| compound | symmetry | functional | remark | result |
|---|---|---|---|---|
| trigonal Sc3ZrC2Se2 | P3m1 | DFT-r2SCAN | - | cell volume 131.1 Å³; number of atoms in the cell 8 |
| HfZr2SnO8 | I-42m | PET-OMat-S (machine-learned potential) | - | conventional cell volume (24 atoms) 278.1 Å³ |
| orthorhombic In3AlP4 | Pmm2 | DFT-PBE | - | unit cell volume 199.0 Å³; number of formula units Z 1 |
| rhombohedral Lu3MnFeSb3O14 | R-3m | PET-OMat-S (machine-learned potential) | not the ground state | unit cell volume (hexagonal axes) 815.1 Å³; number of formula units Z 3 |
| trigonal NbSiC2 | P3m1 | PET-MAD-S 1.6 (machine-learned potential) | - | unit cell volume 98.20 Å³; number of atoms in the cell 8 |
| monoclinic CsBiSe2 | C2/c | r2SCAN+rVV10 | - | volume of the unit cell 648.0 Å³; number of formula units Z 4 |
| elpasolite K2LiAlF6 | - | DFT-r2SCAN | - | volume of the conventional unit cell 474.1 Å³; number of atoms in the cell 40 |
| HfCo2NiSi4 | Pm | DFT-PBEsol | - | conventional cell volume (8 atoms) 102.0 Å³ |
| K2AuAlAs2 | Pmma | DFT-r2SCAN | - | unit cell volume 331.2 Å³; number of formula units Z 2 |
| double perovskite Ca3TeO6 | - | DFT-r2SCAN | - | unit cell volume (20 atoms) 259.6 Å³ |
| hexagonal HfTiN2 | P-6m2 | DFT (LDA) | - | cell volume V 40.58 Å³; number of formula units Z 1 |
| orthorhombic LiSi2P3 | Imm2 | SevenNet-l3i5 (machine-learned potential) | - | conventional cell volume (12 atoms) 229.1 Å³ |
| SrMg2P2 | P-3m1 | DFT-r2SCAN | - | volume of the conventional unit cell (5 atoms) 115.9 Å³; volume per atom 23.18 Å³ |
| cubic GeSn7 | P-43m | PW91 | - | cell volume V (8 atoms) 281.2 Å³; volume per atom 35.15 Å³ |
| rhombohedral MgGe2Zn4O7 | R3m | DFT-PBEsol | - | unit cell volume (hexagonal axes, Z = 3) 539.1 Å³; volume per atom 12.84 Å³ |
| monoclinic Sb4SeTe5 | Cm | DFT-PBE | - | volume of the conventional unit cell (20 atoms) 669.2 Å³ |
| Nb5Ir4Ga | P4/mmm | DFT-r2SCAN | - | cell volume V 159.5 Å³; number of formula units Z 1 |
| Mo7Si16PO48 | P1 | r2SCAN+U | - | unit cell volume 841.7 Å³; number of atoms in the cell 72; volume per atom 11.69 Å³ |
| KAu11Ga20 | P-3m1 | r2SCAN+rVV10 | - | conventional cell volume (32 atoms) 628.2 Å³ |
| Ag | - | SCC-DFTB (tight binding) | - | conventional cell volume 77.06 Å³; number of atoms in the cell 4 |
| monoclinic Cs6BrCl5 | C2/m | r2SCAN+rVV10 | - | unit cell volume 1017 Å³; number of atoms in the cell 24; volume per atom 42.39 Å³ |
| CaCdAsI | Pmm2 | MS2 | - | volume of the conventional unit cell 153.3 Å³; number of formula units Z 1 |
| Ti3Fe3Ir3InGa2 | Imm2 | DFT-HSE06 | - | conventional cell volume 328.5 Å³; number of formula units Z 2 |
| orthorhombic Mn2ZnS3 | Immm | DFT-PBEsol | not the ground state | volume of the unit cell (12 atoms) 185.9 Å³ |
| orthorhombic K2Be3S4 | Ibam | DFT-r2SCAN | - | volume of the conventional unit cell 677.9 Å³; number of formula units Z 4 |
| Na8Si7O18 | R-3m | r2SCAN+rVV10 | - | cell volume V (hexagonal axes) 1094 Å³; number of atoms in the cell 99 |
| Ga2AlP3 | P3m1 | DFT-PBEsol | - | volume of the conventional unit cell 242.8 Å³; number of formula units Z 2; volume per atom 20.23 Å³ |
| CrMoF7 | C2/c | r2SCAN+U+rVV10 | - | unit cell volume 514.8 Å³; number of formula units Z 4 |
| monoclinic KNaH2S2 | Pm | DFT-r2SCAN | - | unit-cell volume 122.8 Å³; number of atoms in the cell 6 |
| tetragonal BaSr2SnO | P4/mmm | SG4 | - | unit cell volume 141.7 Å³; number of atoms in the cell 5; volume per atom 28.35 Å³ |
| monoclinic MgZnS2 | Cm | DFT-r2SCAN | - | cell volume 337.5 Å³; number of formula units Z 4 |
| Cs4Hg4Tl4BiSb3 | R3m | DFT-PBEsol | doubtful: the cell's symmetry or starting geometry may have kept it from a lower structure | unit cell volume (hexagonal axes) 1831 Å³; number of atoms in the cell 48 |